When tetragonal IrNi2Mn (P4/mmm) is calculated with r2SCAN, the CIELAB lightness is 84, the a* is -2, the b* value is -1 and the CIELAB chroma is 2.
We ran r2SCAN on hexagonal GaAgSr (P-6m2) and found that its CIELAB lightness is 83, its a* is 1, its b* value is -1 and its CIELAB chroma is 1.
When orthorhombic CuIr2Ca2 (Immm) is calculated with r2SCAN, the CIELAB lightness is 72, the a* is 1, the b* value is -2 and the CIELAB chroma is 2.
We ran r2SCAN on GdRu3B2 (P6/mmm) and found that its CIELAB lightness is 73, its a* is 9, its b* value is 0.00 and its CIELAB chroma is 9.
We ran r2SCAN on ScIrAs (P-62m) and found that its CIELAB lightness is 72, its a* is 2, its b* value is 1 and its CIELAB chroma is 2.
We ran r2SCAN on monoclinic Al3Zn2Ag4 (C2/m) and found that its CIELAB lightness is 87, its a* is 0.00, its b* value is -1 and its CIELAB chroma is 1.
When tetragonal Zn4Ni5V (P4/mmm) is calculated with r2SCAN, the CIELAB lightness is 81, the a* is 0.00, the b* value is 10 and the CIELAB chroma is 10.
We ran r2SCAN on TiW (Pmmn) and found that its CIELAB lightness is 77, its a* is 1, its b* value is 2 and its CIELAB chroma is 2.